compound, space group, theory, remark, result
Co4Ga5Pt, No. 166, r2SCAN meta-GGA, -, magnetic moment 0.00 μB per formula unit
AsNb6S6Se, No. 6, r2SCAN meta-GGA, -, magnetic moment per formula unit 0.00 μB
GdRh6Si4, No. 187, PBE+U, another spin order may be lower, total spin moment 7.10 μB/formula unit
MoNb2O8V, No. 35, r2SCAN meta-GGA, not the ground state, magnetic moment 3.00 μB/formula unit
Ca4VNbO8, Cmmm, PBE+U, -, magnetic moment per formula unit 0.00 μB
Ru2Y, No. 227, r2SCAN meta-GGA, the magnetic order is undecided, net moment 0.32 μB/formula unit
FeIr3, No. 194, r2SCAN meta-GGA, not the ground state, net magnetic moment 3.30 μB/formula unit
Mn2Pt3Ti, No. 65, DFT (PBEsol), not the ground state, total spin moment per formula unit 6.99 μB